1. BaGaGe (barium gallium germanide) in P-6m2: DFT-r2SCAN mass per unit volume 5.59 g cm⁻³
2. Pd-Cu-Al compound Pd6Cu2Al in Fmmm: DFT-r2SCAN bulk resistivity times mean free path along the axis where the product is largest 11.5 ×10⁻¹⁶ Ω m²